Computed values

| Crystal | Symmetry | System | Theory | Remark | Result |
|---|---|---|---|---|---|
| Ti3PdZn2 | Pmmm | - | r2SCAN | - | plasma frequency 3.90 eV; rms Fermi velocity 3.74 ×10⁵ m/s; resistivity times mean free path 12.9 ×10⁻¹⁶ Ω m²; lowest plasma frequency 3.73 eV; highest plasma frequency 4.10 eV; resistivity times mean free path along best axis 11.8 ×10⁻¹⁶ Ω m² |
| RbTl2ScBr6 | R-3 | - | r²SCAN+rVV10 | - | electron density of states mass 6.3 m_e; effective density of conduction states at 300 K 4e+20 per cm³; distance to the next conduction band 0.00 eV; hole mass 2.4 m_e; hole density of states mass 3.1 m_e; effective density of valence states at 300 K 1.4e+20 per cm³ |
| Rb4LiPa3Te8 | R-3m | - | r²SCAN+rVV10 | - | spin polarisation of current 100 % |
| Sc2MgS | R-3m | - | r2SCAN | - | nearest neighbours (Sc–S) 2.53 Å; nearest neighbours (Sc–Mg) 3.22 Å |
| Ba3FeSbO7 | I4mm | at 300 K | r²SCAN+U | - | cubic forces at classical thermal displacements percent of harmonic 16; four phonon percent of heat carrying phonons scattering 7; tunnelling percent of conductivity 7 |
| Cs2HgSe2 | Pbam | p-type conduction | r²SCAN + spin-orbit coupling | - | highest power factor over relaxation time (300 K) 10 ×10¹⁰ W/(m K² s); highest power factor over relaxation time (600 K) 19 ×10¹⁰ W/(m K² s); highest power factor over relaxation time (900 K) 23 ×10¹⁰ W/(m K² s) |
| ordered La3AsSe1.5S0.5 | C2/m | - | r²SCAN+rVV10 | - | bulk modulus 76 GPa |
| LiVO2 | C2/m | - | r²SCAN + spin-orbit coupling | - | magnetic anisotropy constant 0.28 MJ/m³; magnetic anisotropy energy 0.063 meV per magnetic atom |
| Mn2Pt8P | P4/mmm | - | r2SCAN | - | resistivity times mean free path along worst axis 13.6 ×10⁻¹⁶ Ω m²; spin polarisation of current 29 % |
| strontium thioaluminate | Fddd | aluminum self-interstitial (Al_i) | HSE06 | further charges may be stable | transition level above valence band (+3/+1) 1.62 eV; transition level below conduction band (+3/+1) 3.20 eV; transition level above valence band (+1/-1) 3.27 eV; transition level below conduction band (+1/-1) 1.54 eV |
| Sr3Ca5Mn3Fe5O24 | P1 | - | r²SCAN+U | - | volume 10.9 Å³ per atom |
| polar orthorhombic hafnium oxide | Pca21 | vacancy–fluorine defect pair (V_Hf–F_O) | PBE0 | F_O–v_Hf can rearrange into a lower defect; v_Hf can rearrange into a lower defect | binding energy (positive if they attract) (F_O(+1) + v_Hf(-2) → F_O–v_Hf(-1)) 1.21 eV |
| orthorhombic PdS2 | Pbca | holes | r²SCAN + spin-orbit coupling | The undoped crystal's own electrons and holes change the coefficient by 10 μV/K or more up to 10¹⁹ per cm³ at 300 K, up to 10²⁰ at 600 K and up to 10²⁰ at 900 K, and the second set's often at heavier doping and lower temperature too. Those values, of which some even have their sign reversed, hang on the gap, and on giving electrons and holes the same relaxation time. r2SCAN usually makes a gap too narrow. HSE06 gives these bands a gap of 0.86 eV | highest power factor over relaxation time (with a coefficient of at least 100 microvolt per K, 900 K) 21 ×10¹⁰ W/(m K² s) |
| LaCoNiGe2 | I-4m2 | - | r2SCAN | - | unscreened plasma energy of free electrons 4.45 eV; least unscreened plasma energy over polarisations 4.06 eV; lowest plasmon 14.99 eV; sunlight absorbed by an opaque piece 50 %; daylight through a 10 nm film 35 %; width of hyperbolic range 0.00 eV |
| Ta3B2 | P4/mbm | -4.5% biaxial strain in the (110) plane | HSE06 | - | density of states within about 0.2 eV of the Fermi level 0.200 states/eV per atom |
| molybdenum trioxide | Pc | p-type conduction | r²SCAN + spin-orbit coupling | - | highest power factor over relaxation time (300 K) 8.3 ×10¹⁰ W/(m K² s); highest power factor over relaxation time (600 K) 16 ×10¹⁰ W/(m K² s); highest power factor over relaxation time (900 K) 23 ×10¹⁰ W/(m K² s) |